We ran r2SCAN+rVV10 on Cu₃Al(001) [Pmmn] deposited on Mo₂N(100) [I4₁/amd] and found that its work of separation is 3.03 J/m^2, its smallest cross-interface atomic separation is 2.16 Å and its ΔΦ (film relative to the substrate) is 0.905 eV.
When Sc₂Pd₄GaAl [P3̄m1, trigonal] is calculated with r²SCAN, the density of states at the Fermi level is 0.65 per eV per atom.
We ran r2SCAN+rVV10 shifted to the HSE06 gap on C₂₀H₁₈N₄ [P1̄, triclinic] and found that its theoretical absorption edge offset above Eg is 0.09 eV, its optical absorption edge at 10 μm⁻¹ (direct transitions only) is 2.89 eV, its coefficient of direct absorption for 589 nm light is 0.00 per μm and its photovoltaic efficiency limit of a 0.5 μm film from direct optical transitions is 4.9 %.
We ran r2SCAN with HSE06 band edges on a Mg dopant on an Al site (MgAl) in Sr₆Sc₂Al₄O₁₅ [C2, monoclinic] (site 4c at 0.19 0.04 0.76) (remark: further charges may be stable) and found that its no-phonon line energy for electron trapping by the defect in charge state 0 is 4.39 eV, its reorganisation energy λ for electron capture by a centre of charge 0 is 1.40 eV, its average vibrational quantum for electron capture by a centre of charge 0 is 55 meV, its lower bound on the Huang–Rhys factor S for electron capture in charge state 0 is 25.3, its classical barrier height Eb for radiationless electron capture at defect charge 0 is 1.59 eV and its luminescence band maximum for radiative capture of an electron by the defect with charge 0 is 2.99 eV.
We ran r²SCAN on Ba₂NF [I4₁/amd, tetragonal] and found that its Ba 5p orbital occupancy per atom is 5.9, its normalized first moment of the occupied Ba 5p projected density of states about the VBM is -13.19 eV, its N 2p orbital occupancy per atom is 4.7, its normalized first moment of the occupied N 2p projected density of states about the VBM is -0.98 eV, its F 2p orbital occupancy per atom is 5.7 and its normalized first moment of the occupied F 2p projected density of states about the VBM is -6.40 eV.
We ran r²SCAN on Sr₃Mg₈Zn₃ [Immm, orthorhombic] and found that its unscreened free-electron (Drude) plasma energy is 4.11 eV, its minimum unscreened ħω_p over polarizations is 3.54 eV, its lowest volume plasmon energy Ep is 9.96 eV, its localised surface plasmon Q factor (−ε1/ε2) for 633 nm light is 1.2, its absorptance averaged over the solar spectrum in the opaque limit is 26 % and its VLT (10 nm film) is 32 %.
We ran r²SCAN on MoCr₂MnB₄ [Pmm2, orthorhombic] and found that its maximum local spin magnetic moment μ_spin within a sphere is 2.38 Bohr magnetons.
When Sn4GeSe5 [R-3m] is calculated with GGA-PBEsol, the lowest q = 0 optical phonon frequency ν_opt (minus sign if imaginary) is -31.71 cm^-1.
When HfMo2O8 [C222] is calculated with HSE, the magnetic moment is 0.00 μB/atom.
When Rh₃SBr₇ [P3m1, trigonal] is calculated with r2SCAN+rVV10, the strain ε of the layer when freed from the bulk is -0.3 %, the interlayer distance in the bulk crystal is 5.89 Å and the closest interlayer contact distance is 3.68 Å.
We ran r²SCAN on the (100) surface of La3Ni4Ga2 [C2/m] (ending in La over Ni) and found that its workfunction is 2.56 eV.
When Rb₂YbI₄ [I4/mmm, tetragonal] is calculated with r2SCAN+rVV10, the distance to the convex hull is 59 meV/atom, the E_coh per atom is 3.07 eV atom⁻¹, the mass per unit volume is 4.28 g cm⁻³ and the spin-orbit-corrected formation energy per atom is -1.652 eV atom⁻¹.
We ran r²SCAN on Mg2In3CrS8 [R-3m] and found that its In 5s orbital occupancy per atom is 0.9, its normalized first moment of the occupied In 5s projected density of states about the VBM is -5.89 eV, its In 5p orbital occupancy per atom is 1.6, its Cr 3d orbital occupancy per atom is 4.6, its normalized first moment of the occupied Cr 3d projected density of states about the VBM is -1.75 eV and its S 3p orbital occupancy per atom is 4.9.
When Nb14MoIn [P4/mmm] is calculated with r²SCAN, the perceptual lightness L* is 82, the CIELAB red-green coordinate a* is 4, the CIELAB b* is 5 and the CIELAB chroma C* is 6.
When SrAuSnF₇ [Ima2, orthorhombic] is calculated with r2SCAN+rVV10, the mass per unit volume is 6.03 g cm⁻³, the energy above the lowest-energy combination of other phases is 47 meV/atom and the E_coh per atom is 4.36 eV atom⁻¹.
We ran r2SCAN+rVV10 shifted to the HSE06 gap on SbS₂ [P2₁, monoclinic] and found that its long-wavelength limit of the optical refractive index n∞ is 3.16, its clamped-ion dielectric permittivity ε(∞) is 9.98, its n at 589 nm is 3.82, its birefringence in the long-wavelength limit is 0.268, its Δn at 589 nm is 0.674 and its optical absorption edge at 1 μm⁻¹ (direct transitions only) is 1.84 eV.
We ran r²SCAN on Zr₂WSi₂ [P4/mbm, tetragonal] and found that its density of states at the Fermi level is 0.28 per eV per atom.
When PbZrO₃ (lead zirconium oxide) [Ima2, orthorhombic] is calculated with HSE, the theoretical Eg (direct) is 3.584 eV.
When Cu₂CdSiS₄ [Pc, monoclinic] (on the lattice of Cu2ZnSiS4) is calculated with GGA-PBEsol, the lowest q = 0 optical phonon frequency ν_opt (minus sign if imaginary) is 45.92 cm^-1.
We ran HSEsol on Cs₄Sb₂IBrCl₁₀ [P4mm, tetragonal] and found that its volume per atom is 33.2 Å³ per atom.
When Sc₄TeS₄ [I4/m, tetragonal] is calculated with r²SCAN, the magnetic moment is 0.00 μB/atom.
When ordered RuSe₀.₅S₁.₅ [P2₁, monoclinic] is calculated with r²SCAN, the max. EO coefficient rij is 0.31 pm/V, the maximum electro-optic figure of merit n³r is 18.1 pm/V and the maximum electro-optic figure of merit n³r/ε (ε along the field) is 0.98 pm/V.
We ran r²SCAN on Mg₂Cu₄Zn₃ [C2/m, monoclinic] and found that its perceptual lightness L* is 80, its CIELAB red-green coordinate a* is 4, its CIELAB b* is -3 and its CIELAB chroma C* is 5.
When Ba₂CaBeO₄ [P2₁/c, monoclinic] is calculated with HSE, the theoretical E_gap is 4.56 eV.